Calculated properties

According to DFT (r2SCAN), Sc3NiRh2Ga3 (space group P-62m) has a Bader partial charge averaged over Sc sites of 1.57 e, a Bader partial charge averaged over Ni sites of -0.92 e, a Bader partial charge averaged over Rh sites of -1.60 e and a Bader partial charge averaged over Ga sites of -0.20 e.
According to DFT (r2SCAN), Cu2Ti3O8 (space group C2/m, monoclinic) has a Bader partial charge averaged over Cu sites of 1.25 e, a Bader partial charge averaged over Ti sites of 2.30 e and a Bader partial charge averaged over O sites of -1.18 e.
According to DFT (r2SCAN), Mn6Sn2CN (space group P4/mmm, tetragonal) has a Bader partial charge averaged over Mn sites of 0.78 e, a Bader partial charge averaged over Sn sites of -0.66 e, a Bader partial charge averaged over C sites of -1.69 e and a Bader partial charge averaged over N sites of -1.67 e.
At the DFT (r2SCAN) level, hydroxylborite (Mg3(BO3)(OH)3) shows a Bader partial charge averaged over Mg sites of 1.76 e, a Bader partial charge averaged over H sites of 0.53 e, a Bader partial charge averaged over B sites of 2.41 e and a Bader partial charge averaged over O sites of -1.55 e.
At the r2SCAN+rVV10 level, Na3AuCl6 (space group P2_1/c, monoclinic) shows a Bader partial charge averaged over Na sites of 0.89 e, a Bader partial charge averaged over Au sites of 0.85 e and a Bader partial charge averaged over Cl sites of -0.59 e.
According to r2SCAN+rVV10, CaAgBi (space group P-62m, hexagonal) has a Bader partial charge averaged over Ca sites of 1.39 e, a Bader partial charge averaged over Ag sites of -0.28 e and a Bader partial charge averaged over Bi sites of -1.11 e.
According to DFT (r2SCAN), V12AuSi3 (space group Pmmm, orthorhombic) has a Bader partial charge averaged over V sites of 0.54 e, a Bader partial charge averaged over Au sites of -2.06 e and a Bader partial charge averaged over Si sites of -1.48 e.
At the r2SCAN+rVV10 level, C4H12Cl4FeN (space group Pma2, orthorhombic) shows a Bader partial charge averaged over N sites of -1.06 e, a Bader partial charge averaged over H sites of 0.08 e, a Bader partial charge averaged over Fe sites of 1.53 e, a Bader partial charge averaged over C sites of 0.24 e and a Bader partial charge averaged over Cl sites of -0.60 e.
According to DFT (r2SCAN), SrIn2Al2 (space group I4/mmm, tetragonal) has a Bader partial charge averaged over Sr sites of 1.39 e, a Bader partial charge averaged over In sites of -0.75 e and a Bader partial charge averaged over Al sites of 0.05 e.
According to r2SCAN+U, MgNi2F6 (space group P-31m, trigonal) has a Bader partial charge averaged over Mg sites of 1.81 e, a Bader partial charge averaged over Ni sites of 1.49 e and a Bader partial charge averaged over F sites of -0.80 e.
According to DFT (r2SCAN), ErIrGa (space group Pnma) has a Bader partial charge averaged over Er sites of 1.62 e, a Bader partial charge averaged over Ir sites of -1.80 e and a Bader partial charge averaged over Ga sites of 0.18 e.
According to DFT (r2SCAN), Zr7In3 (space group C2/m, monoclinic) has a Bader partial charge averaged over Zr sites of 0.55 e and a Bader partial charge averaged over In sites of -1.28 e.
At the DFT (r2SCAN) level, Y4Rh2Au (space group R-3m) shows a Bader partial charge averaged over Y sites of 1.56 e, a Bader partial charge averaged over Rh sites of -2.26 e and a Bader partial charge averaged over Au sites of -1.72 e.
According to DFT (r2SCAN), HfMo2 (space group Fd-3m, cubic) has a Bader partial charge averaged over Hf sites of 1.41 e and a Bader partial charge averaged over Mo sites of -0.70 e.
At the DFT (r2SCAN) level, La4Mg3 (space group I4/mmm, tetragonal) shows a Bader partial charge averaged over La sites of 0.22 e and a Bader partial charge averaged over Mg sites of -0.29 e.
According to DFT (r2SCAN), Ho5Au2Sb (space group I4/mcm, tetragonal) has a Bader partial charge averaged over Ho sites of 1.35 e, a Bader partial charge averaged over Au sites of -2.28 e and a Bader partial charge averaged over Sb sites of -2.06 e.